DFT results

r²SCAN with spin–orbit coupling predicts that n-type carriers in monoclinic Tl4GeS4 (space group Cc) has a thermoelectric power (TEP) at 600 K with doping of 1e+18 per cubic centimetre of -662 μV K⁻¹, a thermoelectric power (TEP) at 600 K with doping of 1e+19 per cubic centimetre of -464 μV K⁻¹, a thermoelectric power (TEP) at 600 K with doping of 1e+20 per cubic centimetre of -273 μV K⁻¹ and a thermoelectric power (TEP) at 600 K with doping of 1e+21 per cubic centimetre of -103 μV K⁻¹. r²SCAN gives orthorhombic In5Gd3 (space group Cmcm) a number of electrons in occupied 5d states per Gd atom of 2.2, an occupied Gd 5d band center relative to the Fermi level of -1.78 eV, a number of electrons in occupied 4f states per Gd atom of 7.0, an occupied Gd 4f band center relative to the Fermi level of -5.63 eV, a number of electrons in occupied 5s states per In atom of 1.1 and an occupied In 5s band center relative to the Fermi level of -5.46 eV. r²SCAN gives orthorhombic BaGeOF4 (space group Pbcm) (at T = 600 K) a lattice contribution to the thermal conductivity along a within one grain of size 100 nm of 0.80 W/mK, a phonon thermal conductivity in the b direction inside one 100 nm grain of 1.1 W/mK and a κ_L ∥ c (within one 100 nm grain) of 2.0 W/mK. r²SCAN gives orthorhombic Al5Sb3Te3 (space group Pmm2) a bulk modulus B_0 of 39 GPa. r²SCAN+rVV10 predicts that P63/mmc magnesium(0001) on a F-43m SiGe(110) substrate (remark: this method failed a lab check: work of separation) has a work of separation W_sep of 1.75 J m-2. r²SCAN+rVV10 predicts that michenerite (PdBiTe) has a high-frequency edge of the phonon DOS of 162 1/cm, a mean vibrational frequency of 109 1/cm, a Debye temperature from the mean lattice vibrational frequency of 208 K, a maximum phonon gap of 8 1/cm, a zero-point energy correction of 20.2 meV/atom and a mass-specific isochoric heat capacity at 298 K of 0.165 kJ/(kg K). r²SCAN gives AgAuSb (space group F-43m) an imaginary part of the interband dielectric function at 0.5 eV of 28, an imaginary part of the interband dielectric function at 0.75 eV of 19, an imaginary part of the interband dielectric function at 1 eV of 9.3, an imaginary part of the interband dielectric function at 1.25 eV of 4.7, an imaginary part of the interband dielectric function at 1.5 eV of 11 and an imaginary part of the interband dielectric function at 2 eV of 6.4. r²SCAN predicts that an orthorhombic FeMn3Ta4(010) slab (space group Pmmm) (Ta2Mn2-terminated, with Ta2MnFe beneath) has a work function of 4.8 eV.